{"compound": "ordered ZnTe₀.₁₂₅Se₀.₈₇₅", "space_group": "F-43m", "method": "MPB, on r²SCAN with the gap of HSE06", "least pitch of two waveguides at 1550 nm [nm]": 1600}